| crystal | symmetry | case | theory | result | expt. |
|---|---|---|---|---|---|
| orthorhombic TiBeB | No. 74 | - | r2SCAN, harmonic | ratio of the lowest phonon gap's upper edge to its lower (1 if there is no gap) by r2SCAN 1; zero-point energy by r2SCAN 88.1 meV per atom; vibrational entropy at 298 K by r2SCAN 36.9 J/(mol K) | - |
| rhombohedral Sr4H2O3 | No. 166 | - | r2SCAN, harmonic | ratio of the lowest phonon gap's upper edge to its lower (1 if there is no gap) by r2SCAN 1.43; zero-point energy by r2SCAN 66.1 meV per atom; vibrational entropy at 298 K by r2SCAN 214.2 J/(mol K) | - |
| Cr2SiO5 | P-1 | - | harmonic phonons (r2SCAN, with PBEsol+U's Born charges) | ratio of the lowest phonon gap's upper edge to its lower (1 if there is no gap) by r2SCAN 1.28; zero-point energy by r2SCAN 89.3 meV per atom; vibrational entropy at 298 K by r2SCAN 100.8 J/(mol K); harmonic heat capacity at 298 K by r2SCAN 130.4 J/(mol K) | - |
| trigonal RaCa2O3 | No. 164 | - | r2SCAN, harmonic | ratio of the lowest phonon gap's upper edge to its lower (1 if there is no gap) by r2SCAN 1; zero-point energy by r2SCAN 42.4 meV per atom; vibrational entropy at 298 K by r2SCAN 165.6 J/(mol K) | - |
| FeB-type ZrGe | - | - | r2SCAN, harmonic | ratio of the lowest phonon gap's upper edge to its lower (1 if there is no gap) by r2SCAN 1; zero-point energy by r2SCAN 33.0 meV per atom; vibrational entropy at 298 K by r2SCAN 62.0 J/(mol K) | - |
| cubic Ta | No. 223 | - | r2SCAN, harmonic | ratio of the lowest phonon gap's upper edge to its lower (1 if there is no gap) by r2SCAN 1; zero-point energy by r2SCAN 22.9 meV per atom; vibrational entropy at 298 K by r2SCAN 40.4 J/(mol K) | Ta (bcc, Im-3m): standard entropy = 9.9 cal/(mol K) |
| tetragonal Hf26Nb2Mo4C19N13 | No. 123 | - | r2SCAN, harmonic | ratio of the lowest phonon gap's upper edge to its lower (1 if there is no gap) by r2SCAN 1.18; zero-point energy by r2SCAN 66.8 meV per atom; vibrational entropy at 298 K by r2SCAN 1286 J/(mol K) | - |
| CaZn2N2 | P-3m1 | - | r2SCAN, harmonic | ratio of the lowest phonon gap's upper edge to its lower (1 if there is no gap) by r2SCAN 1; zero-point energy by r2SCAN 53.9 meV per atom; vibrational entropy at 298 K by r2SCAN 112.0 J/(mol K) | - |
| tetragonal Ba3Ta2O7 | No. 139 | - | r2SCAN+rVV10, harmonic | ratio of the lowest phonon gap's upper edge to its lower (1 if there is no gap) by r2SCAN 1.13; zero-point energy by r2SCAN 53.4 meV per atom; vibrational entropy at 298 K by r2SCAN 293 J/(mol K) | - |
| orthorhombic TiTa2B4 | No. 71 | - | r2SCAN, harmonic | ratio of the lowest phonon gap's upper edge to its lower (1 if there is no gap) by r2SCAN 1.05; zero-point energy by r2SCAN 83.5 meV per atom; vibrational entropy at 298 K by r2SCAN 102.2 J/(mol K) | - |
| Mg3GaN | Pm-3m | - | r2SCAN, harmonic | ratio of the lowest phonon gap's upper edge to its lower (1 if there is no gap) by r2SCAN 1; zero-point energy by r2SCAN 48.0 meV per atom; vibrational entropy at 298 K by r2SCAN 124.0 J/(mol K) | - |
| monazite-type CaSO4 | No. 14 | - | r2SCAN+rVV10, harmonic | ratio of the lowest phonon gap's upper edge to its lower (1 if there is no gap) by r2SCAN 1.23; zero-point energy by r2SCAN 91.7 meV per atom; vibrational entropy at 298 K by r2SCAN with dispersion forces 103.2 J/(mol K) | CaSO4 (Cmcm): standard entropy = 106.7 J/(mol K) (298 K, insoluble form) |
| orthorhombic Ta4SiC2 | No. 63 | element: Ta | r2SCAN, harmonic | ratio of the lowest phonon gap's upper edge to its lower (1 if there is no gap) by r2SCAN 1.35; zero-point energy by r2SCAN 57.7 meV per atom; vibrational entropy at 298 K by r2SCAN 170.8 J/(mol K); mean frequency of Ta's vibrations by r2SCAN 148 cm⁻¹; mean force constant of Ta by r2SCAN 281 N/m; root-mean-square displacement of Ta along one axis at 0 K by r2SCAN 0.0271 Å | - |
| tetragonal Ca7La2Y2O9 | No. 139 | - | r2SCAN, harmonic | ratio of the lowest phonon gap's upper edge to its lower (1 if there is no gap) by r2SCAN 1; zero-point energy by r2SCAN 48.5 meV per atom; vibrational entropy at 298 K by r2SCAN 490 J/(mol K) | - |
| tetragonal Zn2Ti3O8 | No. 81 | - | r2SCAN, harmonic | ratio of the lowest phonon gap's upper edge to its lower (1 if there is no gap) by r2SCAN 1.22; zero-point energy by r2SCAN 70.5 meV per atom; vibrational entropy at 298 K by r2SCAN 266 J/(mol K) | - |
| pyrite-type MgTe2 | - | element: Te | r2SCAN+rVV10, harmonic | ratio of the lowest phonon gap's upper edge to its lower (1 if there is no gap) by r2SCAN 1.7; zero-point energy by r2SCAN 25.0 meV per atom; vibrational entropy at 298 K by r2SCAN 119.4 J/(mol K); mean frequency of Te's vibrations by r2SCAN 102 cm⁻¹; mean force constant of Te by r2SCAN 96 N/m; root-mean-square displacement of Te along one axis at 0 K by r2SCAN 0.0401 Å | - |